First-principles data

Q: What does r2SCAN+U give for Ba2YMoO6 (C2/m)?
A: The electrons per atom (filled shells, O 2p) is 5.0 and the band centre from the valence band top (filled shells, O 2p) is -3.36 eV.